DFT results

crystal, case, theory, remark, result
Sn substituting for Ge or Si at the PtSi(110)/Si0.5Ge0.5(111) interface, 1.25×10¹⁴ per cm², DFT-r2SCAN, an idealized interface; this method failed its lab check, segregation energy E_seg from the Si0.5Ge0.5 interior -0.40 eV; segregation energy E_seg from the PtSi interior -0.76 eV; solute energy within PtSi referenced to that within Si0.5Ge0.5 0.36 eV
substitutional S on the As site at the In0.25Ga0.75As/GaAs(001) interface, 0.78×10¹⁴ per cm², DFT-r2SCAN, -, segregation energy E_seg from the GaAs interior -0.17 eV; segregation energy E_seg from the In0.25Ga0.75As interior 0.05 eV
substitutional C on the As or P site at the In0.5Al0.5As/InP(001) heterointerface, 1.43×10¹⁴ per cm², DFT-HSE06, -, segregation energy E_seg from the InP interior -0.31 eV; segregation energy E_seg from the In0.5Al0.5As interior 0.20 eV; solute energy within In0.5Al0.5As referenced to that within InP -0.51 eV
In in place of Si at the interface of WSi2(110) on Si(111), 1.95×10¹⁴ per cm², DFT-r2SCAN, the contact is strongly strained; an idealized interface; this method failed its lab check, segregation energy from bulk Si -0.99 eV; segregation energy E_seg from the WSi2 interior -2.46 eV; partition energy in WSi2 relative to Si 1.47 eV
As in place of Si at the interface of NiSi2(001) on Si(001), 1.69×10¹⁴ per cm², DFT-r2SCAN, an idealized interface; this method failed its lab check, segregation energy from bulk Si -0.24 eV; segregation energy E_seg from the NiSi2 interior -0.77 eV; partition energy in NiSi2 relative to Si 0.52 eV
Cl as an interstitial at the interface of TiC(111) on 4H-SiC(0001), 3.05×10¹⁴ per cm², DFT-r2SCAN, a lone dopant may differ; an idealized interface; this method failed its lab check on Si and Ge, interface segregation energy relative to bulk 4H-SiC -5.99 eV; segregation energy E_seg from the TiC interior -0.65 eV; impurity partitioning energy in TiC with respect to bulk 4H-SiC -5.33 eV; change in n-type Schottky barrier height (doped − undoped) -0.26 eV
CoSi2(110) contact to Si(110) with carbon substituted for silicon at the interface, 1.59×10¹⁴ per cm², DFT-HSE06, another sort of site lies lower; the contact is strongly strained; a lone dopant may differ; an idealized interface; the same calculation in r2SCAN failed its lab check, segregation energy from bulk Si -0.21 eV; segregation energy E_seg from the CoSi2 interior -2.23 eV; partition energy in CoSi2 relative to Si 2.01 eV
Sb in place of Ge or Si at the interface of SiO2 on Si0.75Ge0.25(001), 1.66×10¹⁴ per cm², DFT-HSE06, the reference site may not be converged; an idealized interface; this method failed its lab check, segregation energy E_seg from the Si0.75Ge0.25 interior 0.15 eV
Bi_Si substitutional impurity at the WSi2(110)∥Si(111) interface, 1.95×10¹⁴ per cm², DFT-HSE06, the contact is strongly strained; a lone dopant may differ; an idealized interface; the same calculation in r2SCAN failed its lab check, segregation energy from bulk Si -1.04 eV; segregation energy E_seg from the WSi2 interior -4.46 eV; partition energy in WSi2 relative to Si 3.42 eV
Zn in place of Ge or Si at the interface of Si0.5Ge0.5 on Si(111), 0.65×10¹⁴ per cm², DFT-r2SCAN, the alloy is an ordered stand-in, segregation energy from bulk Si -0.48 eV; segregation energy E_seg from the Si0.5Ge0.5 interior 0.08 eV
Bi substituting for Ge or Si at the NiSi0.5Ge0.5(010)/Si0.5Ge0.5(001) interface, 0.81×10¹⁴ per cm², DFT-r2SCAN, the reference site may not be converged; an idealized interface; this method failed its lab check, segregation energy E_seg from the Si0.5Ge0.5 interior -0.89 eV; segregation energy E_seg from the NiSi0.5Ge0.5 interior -1.11 eV
Zr impurity on the Ti site at the interface between C54-phase TiSi2(111) and Si(001), 0.56×10¹⁴ per cm², DFT-r2SCAN, an idealized interface; this method failed its lab check, "dopant segregation energy, C54 TiSi2 bulk to interface -0.77 eV; change in n-type Schottky barrier height (doped − undoped) -0.01 eV"
interstitial Cl at the GaP/Si(001) interface, 1.69×10¹⁴ per cm², DFT-r2SCAN, -, segregation energy from bulk Si -0.04 eV
Pt(001)/GaAs(001) interface with Mg on the Ga site, 1.56×10¹⁴ per cm², DFT-HSE06, the reference site may not be converged; an idealized interface; the same calculation in r2SCAN failed its lab check on Si and Ge, segregation energy E_seg from the GaAs interior -0.74 eV